## Al7C in #166
r²SCAN results
volume of the unit cell (hexagonal axes, 24 atoms): 358.6 Å³

## MnFe2CoNi2 in #47
PBEsol results
unit cell volume (Z = 1): 66.95 Å³
volume per atom: 11.16 Å³

## NiFe5O8 in R-3m
r²SCAN results
unit cell volume (hexagonal axes, Z = 3): 433.9 Å³

## Ti4NbGa3 in #140
SevenNet-l3i5 (machine-learned potential) results
unit-cell volume: 533.9 Å³
number of formula units Z: 4
volume per atom: 16.68 Å³

## LiMoO3 in #14
r²SCAN results
unit cell volume (Z = 4): 210.4 Å³
volume per atom: 10.52 Å³

## WRu2Zn in Fm-3m
r²SCAN results
unit cell volume: 224.5 Å³
number of formula units Z: 4

## ScTa3O6 in #148
r²SCAN results
unit cell volume (hexagonal axes, 60 atoms): 813.6 Å³

## CoUSe3 in #62
r²SCAN results
volume of the unit cell (Z = 4): 418.0 Å³

## Bi4SSeTe4 in #12
GFN1-xTB (tight binding) results
unit cell volume: 556.9 Å³
number of formula units Z: 2

## HfPtGe2 in #31
PBE results
unit cell volume: 145.8 Å³
number of atoms in the cell: 8

## Ti2CN in #141
HISS results
cell volume: 152.4 Å³
number of formula units Z: 4

## V2MoCr in #65
r²SCAN results
volume of the unit cell: 105.9 Å³
number of atoms in the cell: 8
volume per atom: 13.24 Å³

## barium metavanadate (BaV2O6) in #21
PBE+U results
conventional cell volume: 896.4 Å³
number of atoms in the cell: 54

## MoGaO4 in #65
r²SCAN results
conventional cell volume: 125.8 Å³
number of atoms in the cell: 12
volume per atom: 10.48 Å³

## ZnSnPAs in #24
PBE results
unit cell volume: 395.6 Å³
number of formula units Z: 4

## SiC3N4 in #6
HSE06 results
volume of the unit cell (Z = 1): 58.94 Å³

## SnGeC4 in P-3m1
r²SCAN results
unit cell volume (12 atoms): 131.1 Å³

## α-ZrSi in Pnma
PBEsol results
cell volume V: 138.5 Å³
number of formula units Z: 4

## Zr8O2N7 in #164
r²SCAN results
volume of the unit cell: 206.4 Å³
number of formula units Z: 1

## Cu4InGa3O8 in #164
PBEsol results
unit cell volume: 185.7 Å³
number of formula units Z: 1

## RhPd5 in #123
PBEsol results
cell volume V: 86.25 Å³
number of formula units Z: 1

## Hf7Te in #225
MACE-MPA-0 (machine-learned potential) results
conventional cell volume: 696.0 Å³
number of atoms in the cell: 32

## CsInRuH6 in #149
PBEsol results
unit cell volume (Z = 1): 128.0 Å³

## Ir4Sb4TeSe3 in #146
PET-OMat-S (machine-learned potential) results
unit cell volume (hexagonal axes): 758.1 Å³
number of formula units Z: 3